Cs3Rb3SrI8 (space group R-3m)
functional: r²SCAN+rVV10
cell volume V (hexagonal axes): 2467 Å³
number of formula units Z: 3

PtTaF6 (space group C2/m)
functional: LDA
cell volume V: 214.7 Å³
number of formula units Z: 2

ordered MgS0.2Se0.8 (space group R3m)
functional: optB88-vdW
cell volume V (hexagonal axes): 772.1 Å³
number of atoms in the cell: 30

CH4N2Se (space group Pmc21)
functional: HSE06+D3
cell volume V (32 atoms): 384.9 Å³

HfMoN2 (space group Pnnm)
functional: PBEsol
cell volume V (8 atoms): 85.59 Å³

In3AlAs4 (space group P3m1)
functional: PBE
cell volume V: 224.2 Å³
number of formula units Z: 1

Zn4TeSe3 (space group R3m)
functional: HSEsol
cell volume V (hexagonal axes): 568.8 Å³
number of formula units Z: 3

Ba2PbO4 (space group Pbam)
functional: MACE-MPA-0 (machine-learned potential)
cell volume V (14 atoms): 259.6 Å³

IrCo3 (space group Pm-3m)
functional: PBEsol
cell volume V: 45.23 Å³
number of atoms in the cell: 4

TiMo (space group Pm-3m)
functional: r2SCAN
cell volume V (Z = 1): 31.45 Å³

TlCuCdS2 (space group I-4m2)
functional: r2SCAN
cell volume V: 223.6 Å³
number of atoms in the cell: 10
volume per atom: 22.36 Å³

antiperovskite Fe3PtN
functional: TM
cell volume V (5 atoms): 55.77 Å³